r2SCAN+U+rVV10 predicts that CuK3Cl5 (space group I422) has a magnetization M of 0.11 μB per atom.
r2SCAN gives Ag15Pd2Ba2 (space group R-3m) a partial DOS of Ba 5d states at EF per eV and Ba atom of 0.54, a partial DOS of Pd 4d states at EF per eV and Pd atom of 0.23 and a partial DOS of Ag 4d states at EF per eV and Ag atom of 0.040.